First-principles data

Q: What does r2SCAN give for orthorhombic Zr₃ZnAl (Cmcm)?
A: The energy above hull (E_hull) is 78 meV/atom, the E_coh per atom is 4.72 eV atom⁻¹, the density of states at the Fermi energy is 0.61 per eV per atom, the γ_band is 7.15 mJ/(mol K²) and the crystal density is 6.07 g/cc.

Q: What does r2SCAN give for monoclinic Sr₃CuGe₃ (C2/m)?
A: The energy above hull (E_hull) is 18 meV/atom, the E_coh per atom is 3.59 eV atom⁻¹, the density of states at the Fermi energy is 0.33 per eV per atom, the γ_band is 5.39 mJ/(mol K²) and the crystal density is 4.90 g/cc.

Q: What does r2SCAN give for monoclinic Sc₈MgHf₂ (C2/m)?
A: The energy above hull (E_hull) is 70 meV/atom, the E_coh per atom is 4.18 eV atom⁻¹, the density of states at the Fermi energy is 1.03 per eV per atom, the γ_band is 26.6 mJ/(mol K²), the crystal density is 4.61 g/cc and the formation energy with SOC is 0.058 eV atom⁻¹.

Task: estimate the r2SCAN result for Ag5Zn4 (I4/mmm).
Answer: energy above hull (E_hull) 26 meV/atom, E_coh per atom 2.27 eV atom⁻¹, density of states at the Fermi energy 0.24 per eV per atom, γ_band 5.04 mJ/(mol K²) and crystal density 9.36 g/cc

Task: estimate the r2SCAN result for trigonal YMgNi₂Ge₂ (P3̄m1).
Answer: energy above hull (E_hull) 10 meV/atom, E_coh per atom 4.43 eV atom⁻¹, density of states at the Fermi energy 0.49 per eV per atom, γ_band 6.90 mJ/(mol K²) and crystal density 6.38 g/cc

Q: What does r2SCAN give for tetragonal Nb₄FeGa (P4/mcc)?
A: The energy above hull (E_hull) is 83 meV/atom, the E_coh per atom is 5.65 eV atom⁻¹, the density of states at the Fermi energy is 0.87 per eV per atom, the γ_band is 12.24 mJ/(mol K²) and the crystal density is 8.29 g/cc.

Q: What does r²SCAN+rVV10 give for monoclinic (O₂)Zn₂F₆ (P2/c)?
A: The energy above hull (E_hull) is 97 meV/atom, the E_coh per atom is 2.96 eV atom⁻¹, the density of states at the Fermi energy is 0.13 per eV per atom, the γ_band is 3.1 mJ/(mol K²) and the crystal density is 3.35 g/cc.

Task: estimate the r2SCAN result for tetragonal ordered BaIn₀.₅Ga₀.₅ (P4/mmm).
Answer: energy above hull (E_hull) 89 meV/atom, E_coh per atom 2.77 eV atom⁻¹, density of states at the Fermi energy 0.07 per eV per atom, γ_band 0.32 mJ/(mol K²) and crystal density 5.16 g/cc

Q: What does r²SCAN+rVV10 give for rhombohedral Ce₂SBr₂ (R3̄m)?
A: The energy above hull (E_hull) is 0.0 meV/atom, the E_coh per atom is 5.10 eV atom⁻¹, the density of states at the Fermi energy is 0.54 per eV per atom, the γ_band is 6.35 mJ/(mol K²) and the crystal density is 5.36 g/cc.

Task: estimate the r2SCAN result for orthorhombic MoNiP₂ (Pnma).
Answer: energy above hull (E_hull) 91 meV/atom, E_coh per atom 4.80 eV atom⁻¹, density of states at the Fermi energy 0.37 per eV per atom, γ_band 3.52 mJ/(mol K²) and crystal density 6.89 g/cc

Task: estimate the r²SCAN+rVV10 result for rhombohedral EuHfSb₂ (R3̄m).
Answer: energy above hull (E_hull) 0.0 meV/atom, E_coh per atom 4.64 eV atom⁻¹, density of states at the Fermi energy 0.36 per eV per atom, γ_band 3.40 mJ/(mol K²), crystal density 8.42 g/cc and formation energy with SOC -0.975 eV atom⁻¹

Q: What does r2SCAN give for rhombohedral Ca₂CoIr₃ (R3̄m)?
A: The energy above hull (E_hull) is 23 meV/atom, the E_coh per atom is 5.45 eV atom⁻¹, the density of states at the Fermi energy is 0.74 per eV per atom, the γ_band is 10.50 mJ/(mol K²), the crystal density is 11.53 g/cc and the formation energy with SOC is -0.407 eV atom⁻¹.